With PET-OMat-S (machine-learned potential), we obtain for Ag1 Au1 Bi2 Sr2 (P-4m2) a heat of formation of -0.61 eV/atom.

With r2SCAN, we obtain for Ca3 Rh2 Zn3 (Pnma) a bare plasma frequency ω_pl of 2.72 eV, a root-mean-square Fermi velocity of 3.55 ×10⁵ m/s, a ρ_0 × λ of 25.6 ×10⁻¹⁶ Ω m², a smallest principal plasma frequency of 2.27 eV, a max. plasma freq. of 2.99 eV and a ρλ product along the best axis of 22.5 ×10⁻¹⁶ Ω m².